| Crystal | Space group | System | Functional | Result |
|---|---|---|---|---|
| Cu<sub>2</sub>GaAlSe<sub>4</sub> | Aem2 | - | r²SCAN | longest distance from Ga to its first shell of neighbours 2.498 Å |
| CsGaTe<sub>2</sub> | Ama2 | - | HSE | longest distance from Ga to its first shell of neighbours 2.645 Å |
| InGa<sub>5</sub>Al<sub>2</sub>As<sub>8</sub> | C2 | under an applied pressure of 3 GPa | HSE | longest distance from Ga to its first shell of neighbours 2.454 Å; change in volume -3.807 % |